Computed values

Task: estimate the PBEsol result for wurtzite ZnO (P63mc).
Answer: cell volume V 47.16 Å³ and number of atoms in the cell 4

Task: estimate the PET-OMAD-S (machine-learned potential) result for Zr4Nb2B3C (No. 5).
Answer: cell volume 307.6 Å³ and number of formula units Z 2

Q: What does HISS give for InGa3P3As (R3m)?
A: The cell volume V (hexagonal axes) is 524.1 Å³ and the number of formula units Z is 3.

Q: What does r²SCAN give for MoTbO4Br (No. 2)?
A: The conventional cell volume (28 atoms) is 495.9 Å³.

Task: estimate the r²SCAN+rVV10 result for MgRuB (P6222).
Answer: conventional cell volume 240.5 Å³ and number of atoms in the cell 18

Q: What does CHGNet 0.3.0 (machine-learned potential) give for Zn2As2O7 (zinc pyroarsenate) (No. 12)?
A: The conventional cell volume is 273.7 Å³ and the number of formula units Z is 2.

Q: What does PET-MAD-S 1.6 (machine-learned potential) give for AlIn6 (No. 12)?
A: The unit cell volume is 346.9 Å³, the number of formula units Z is 2 and the volume per atom is 24.78 Å³.

Task: estimate the GFN1-xTB (tight binding) result for In8NP7 (P-4m2).
Answer: conventional cell volume (16 atoms) 405.6 Å³

Q: What does SevenNet-l3i5+D3(BJ) (machine-learned potential) give for MgBaAsF (No. 129)?
A: The volume of the unit cell (Z = 2) is 183.4 Å³.

Q: What does r²SCAN give for GaLa2Ge2 (No. 38)?
A: The unit cell volume (20 atoms) is 497.2 Å³.

Q: What does r²SCAN give for BiVBaO6 (No. 149)?
A: The cell volume (Z = 1) is 140.9 Å³ and the volume per atom is 15.66 Å³.

Task: estimate the PET-MAD-S 1.6 (machine-learned potential) result for Ag2PbI4 (C2/m).
Answer: cell volume (14 atoms) 541.8 Å³

Task: estimate the r²SCAN result for Na3VO4 (trisodium vanadate) (No. 186).
Answer: unit cell volume (Z = 2) 238.1 Å³

Q: What does r²SCAN give for PdCo3As2 (No. 99)?
A: The cell volume (6 atoms) is 78.96 Å³.

Task: estimate the r²SCAN result for Fe2Zr2Sc3 (No. 12).
Answer: unit cell volume 280.7 Å³ and number of atoms in the cell 14

Task: estimate the LDA result for ScClI2 (No. 12).
Answer: conventional cell volume (Z = 4) 524.5 Å³